When MoTe<sub>4</sub>W in Cc, no. 9 is calculated with rev-vdW-DF2, the volume of the conventional unit cell is 614.0 Å³ and the number of formula units Z is 4. When cupric oxide in Pbcm, no. 57 is calculated with r2SCAN+U, the cell volume (16 atoms) is 161.9 Å³ and the volume per atom is 10.12 Å³. We ran DFT (r2SCAN) on Ir<sub>2</sub>NiTe<sub>4</sub> in Fd-3m, no. 227 and found that its unit-cell volume (Z = 8) is 1288 Å³. We ran BEEF-vdW on orthorhombic CuO<sub>2</sub>Sr and found that its unit cell volume is 227.6 Å³ and its number of atoms in the cell is 16.